Calculated properties

With r²SCAN, we obtain for Ce5PuN6 [C2/m] a net magnetic moment per formula unit of 0.00 μB.

With HSE, we obtain for MoS$_8$Ti$_2$Zr [P2/m] (remark: another spin order may be lower) a net magnetic moment of 2.00 μB per formula unit.

Calculations on Fe$_5$Ir [P$\bar{3}$m1] with r²SCAN yield a total magnetic moment of 14.63 μB per formula unit.

With vdW-DF2, we obtain for Co$_4$Pd [Immm] (remark: another spin order may be lower) a magnetic moment of 7.12 μB/formula unit.

Calculations on AgBaP$_7$ [P$\bar{1}$] with r²SCAN yield a magnetic moment of 0.00 μB/formula unit.

Calculations on Fe4CoGe2 [R-3m] with r²SCAN yield a total spin moment per formula unit of 11.10 μB.

Calculations on CoFe$_2$Ir$_6$ [P$\bar{3}$1m] with GGA-PBEsol (remark: another spin order may be lower) yield a net moment of 6.35 μB/formula unit.

Calculations on La22EuThCu24Bi32 [I-4] with r2SCAN+rVV10 (remark: the magnetic order is undecided) yield a total magnetic moment per formula unit of 6.96 μB.

Calculations on Ag$_2$CuO$_4$Si [I$\bar{4}$] with r²SCAN (remark: another spin order may be lower) yield a total magnetic moment per formula unit of 1.00 μB.

With r²SCAN, we obtain for Cd$_3$O$_{14}$Sb$_5$ [R$\bar{3}$m] a net magnetic moment of 0.00 μB per formula unit.

Calculations on AuCu$_4$Mn [Pmmm] with r²SCAN yield a total magnetic moment of 0.00 μB per formula unit.

Calculations on MnPd$_3$PtZn$_3$ [Pmmm] with r2SCAN+rVV10 (remark: another spin order may be lower) yield a magnetic moment per formula unit of 4.64 μB.